Formula, Symmetry, Theory, Result
Mn2GaB2, Cmmm, r2SCAN, states at the Fermi level per eV per atom of its element (Mn 3d) 0.51; states at the Fermi level per eV per atom of its element (Ga 4s) 0.015; states at the Fermi level per eV per atom of its element (Ga 4p) 0.16; states at the Fermi level per eV per atom of its element (B 2p) 0.10
PtTe2Ti6, #189, r2SCAN, mean Bader basin volume (Ti) 12.6 Å³; mean Bader basin volume (Pt) 28.0 Å³; mean Bader basin volume (Te) 29.5 Å³